{"compound": "Sr2ZnSi3", "space_group": "#69", "method": "r²SCAN", "field gradient Vzz (Zn) [×10²¹ V/m²]": 4.20, "field gradient's asymmetry (Zn)": 0.08, "quadrupole coupling size (Zn) [MHz]": 12.4, "highest NQR line (Zn) [MHz]": 3.71}
{"compound": "Rb2PtTe2", "space_group": "#71", "method": "r2SCAN+rVV10", "elastic constant (C44) [GPa]": 14.6, "elastic constant (C55) [GPa]": 1.5, "elastic constant (C66) [GPa]": 20.0}
{"compound": "CaSn2Sb", "space_group": "#123", "system": "-3% isotropic strain within the (001) plane", "method": "LDA", "lowest optical phonon at the zone centre (negative if imaginary) [cm⁻¹]": 57.36}
{"compound": "ZrCrP", "space_group": "#139", "method": "r²SCAN", "quadrupole coupling size (Cr) [MHz]": 21.6, "highest NQR line (Cr) [MHz]": 11.3, "field gradient Vzz (P) [×10²¹ V/m²]": 1.02, "field gradient's asymmetry (P)": 0.00}
{"compound": "Pb6Se5", "space_group": "#12", "method": "r2SCAN+rVV10", "elastic constant (C11) [GPa]": 67.9, "elastic constant (C12) [GPa]": 19.2, "elastic constant (C13) [GPa]": 36.2, "elastic constant (C22) [GPa]": 66.4, "elastic constant (C23) [GPa]": 37.4, "elastic constant (C33) [GPa]": 56.3}
{"compound": "MgFeTeO6", "space_group": "#149", "method": "r2SCAN+U", "nearest neighbours (Te–O) [Å]": 1.93, "nearest neighbours (Fe–O) [Å]": 1.94, "nearest neighbours (Mg–O) [Å]": 2.16}
{"compound": "Ba2SrUO6", "space_group": "#14", "system": "holes", "method": "r2SCAN with spin–orbit coupling", "highest power factor over relaxation time (300 K) [×10¹⁰ W/(m K² s)]": 16, "highest power factor over relaxation time (600 K) [×10¹⁰ W/(m K² s)]": 20, "highest power factor over relaxation time (900 K) [×10¹⁰ W/(m K² s)]": 19}
{"compound": "Ag2HgSnSeS3", "space_group": "Cm", "system": "holes", "method": "r2SCAN with spin–orbit coupling", "remark": "The undoped crystal's own electrons and holes change the coefficient by 10 μV/K or more up to 10¹⁸ per cm³ at 300 K, up to 10¹⁹ at 600 K and up to 10²⁰ at 900 K, and the second set's often at heavier doping and lower temperature too. Those values, of which some even have their sign reversed, hang on the gap, and on giving electrons and holes the same relaxation time. r2SCAN usually makes a gap too narrow. HSE06 gives these bands a gap of 0.83 eV", "Seebeck coefficient at 600 K (doping 1e+18 per cm³) [μV/K]": -101, "Seebeck coefficient at 600 K (doping 1e+19 per cm³) [μV/K]": 287, "Seebeck coefficient at 600 K (doping 1e+20 per cm³) [μV/K]": 278, "Seebeck coefficient at 600 K (doping 1e+21 per cm³) [μV/K]": 133}
{"compound": "pyrochlore-type La2Zr2O7", "system": "1s core orbital of oxygen", "method": "HSE06", "binding energy from the valence band top [eV]": 526.03}
{"compound": "Y2Zn", "space_group": "#139", "method": "r²SCAN", "colour CIELAB (L*)": 75, "colour CIELAB (a*)": -1, "colour CIELAB (b*)": -1, "colour CIELAB (C*)": 1}
{"compound": "CuBe", "space_group": "P213", "system": "spin-orbit: if heavy", "method": "r2SCAN with the coupling to phonons", "Sommerfeld coefficient γ in r2SCAN, with any correction for spin-orbit coupling [mJ/(mol K²)]": 2.36}
{"compound": "YRh3Al2", "space_group": "#191", "method": "LDA", "density of states within about 0.2 eV of the Fermi level [states/eV per atom]": 0.562}